DFT results

ZnLiP [#36]; vdW-DF2; volume of the conventional unit cell (12 atoms): 202.7 Å³
CoNb$_{3}$ [#223]; MACE-MPA-0 (machine-learned potential); volume of the unit cell (Z = 2): 129.8 Å³
TaNbN2 [Fmmm]; HSE06; conventional cell volume: 603.6 Å³; number of formula units Z: 12
Sn$_{4}$TiHf [#97]; r2SCAN+D3(BJ)-ATM; unit cell volume: 290.1 Å³; number of formula units Z: 2; volume per atom: 24.17 Å³
AlSc$_{3}$Cd$_{2}$O$_{8}$ [#166]; r2SCAN; unit cell volume (hexagonal axes): 522.3 Å³; number of formula units Z: 3
PuBa$_{3}$Te$_{4}$ [#65]; r2SCAN+rVV10; conventional cell volume (Z = 2): 642.2 Å³
LaPt2Au3 [P6/mmm]; r2SCAN; conventional cell volume (Z = 1): 119.9 Å³
Tl2ReO5 [P3]; r2SCAN; volume of the unit cell (16 atoms): 309.8 Å³
ZnCdO$_{2}$ [#33]; MACE-MPA-0 (machine-learned potential); unit cell volume: 231.9 Å³; number of formula units Z: 4
LiNa$_{2}$Sb [#216]; PBEsol; cell volume: 362.0 Å³; number of atoms in the cell: 16
C$_{12}$H$_{22}$N$_{10}$O$_{8}$ [#2]; r2SCAN+rVV10; cell volume: 437.8 Å³; number of atoms in the cell: 52
Y$_{3}$SrGe$_{4}$ [#59]; r2SCAN; volume of the conventional unit cell (Z = 2): 385.6 Å³